First-principles data

With PET-OMat-S+D3(BJ) (machine-learned potential), we obtain for CdHgS4Zn2 (#111) a unit cell volume of 178.5 Å³ and a number of formula units Z of 1.

Calculations on monoclinic ZrO2 (P21/c) with SevenNet-0 (machine-learned potential) yield a cell volume (12 atoms) of 146.6 Å³.

Calculations on BePb2S3 (#71) with DFT (r2SCAN) yield a conventional cell volume (12 atoms) of 262.0 Å³.

With r2SCAN+rVV10, we obtain for Se5Y2 (#63) a conventional cell volume of 641.8 Å³ and a number of formula units Z of 4.